DFT results

Sr3Nb2O8 (space group R-3m, #166); hybrid DFT (HSE06); net moment 0.00 μB/formula unit
TeOF2 (space group Pnma, #62); r2SCAN+rVV10; net moment 0.00 μB/formula unit
GaAl2As3 (space group Cc, #9); DFT (r2SCAN); net moment 0.00 μB/formula unit
tolbachite (CuCl2) (space group C2/m); HSE06+D3; net moment 0.00 μB/formula unit
PtMn3 (space group Pm-3m, #221); rVV10 (remark: not the ground state); net moment 2.16 μB/formula unit
CoPTe (space group P213); DFT (r2SCAN); net moment 0.00 μB/formula unit
Fr2TaBr6 (space group Fm-3m); r2SCAN+rVV10; net moment 1.00 μB/formula unit
K3Sc3PoSe5 (space group P21/m, #11); DFT (r2SCAN); net moment 0.00 μB/formula unit
CuF (space group F-43m); DFT (PBE); net moment 0.00 μB/formula unit
BiV3O9 (space group C2221, #20); DFT (r2SCAN); net moment 0.00 μB/formula unit
CuOsO4 (space group P2/c, #13); DFT (r2SCAN); net moment 1.0 μB/formula unit
C15 ErAl2; DFT (PBE) (remark: doubtful: the run may have ended in a false, metastable or unconverged electronic or spin state; other calculations of this phase find no net moment); net moment 2.43 μB/formula unit
Zr2B2N (space group P-6m2); DFT (r2SCAN); net moment 0.00 μB/formula unit
Mg2ZnS3 (space group Fdd2, #43); DFT (r2SCAN); net moment 0.00 μB/formula unit
IrP2 (space group Pbca, #61); DFT (r2SCAN); net moment 0.00 μB/formula unit
Mn2Ni5Ge (space group Pbam, #55); DFT (r2SCAN); net moment 10.27 μB/formula unit
AcAlNpO6 (space group P312, #149); r2SCAN+U; net moment 1.00 μB/formula unit
CdCuGe2O4 (space group P4mm, #99); rev-vdW-DF2 (remark: another spin order may be lower); net moment 0.88 μB/formula unit
Sr9La6Al6Tc4O35 (space group Immm, #71); DFT (r2SCAN); net moment 0.00 μB/formula unit
HgSi2O4 (space group Imma, #74); DFT (r2SCAN); net moment 0.00 μB/formula unit
rutile-type CoF2; vdW-DF-cx (remark: in its own antiferromagnetic order); net moment 0.00 μB/formula unit
MgNiGe (space group P4/nmm, #129); r2SCAN+rVV10; net moment 0.00 μB/formula unit
NaOCN (space group R3m, #160); DFT (r2SCAN); net moment 0.00 μB/formula unit
Ti3NbN4 (space group Cmmm, #65); DFT (r2SCAN); net moment 0.00 μB/formula unit
Na5I4Cl (space group Cmc21); DFT (PBE); net moment 0.00 μB/formula unit
Pa2Al (space group R-3m, #166); optB86b-vdW; net moment 0.00 μB/formula unit
Fe4GeN5 (space group I-4, #82); DFT (r2SCAN); net moment 0.00 μB/formula unit
Ti8Ir3B6 (space group Cmmm); DFT (r2SCAN); net moment 0.00 μB/formula unit
Cs4Ag3Au (space group P4/mmm, #123); DFT (r2SCAN); net moment 0.00 μB/formula unit
SrV4O10 (space group P-1, #2); DFT (r2SCAN); net moment 2.00 μB/formula unit
Gd2MgSiO6 (space group P21/c, #14); DFT (r2SCAN); net moment 0.00 μB/formula unit
MgCdIn (space group I41/amd, #141); DFT (r2SCAN); net moment 0.00 μB/formula unit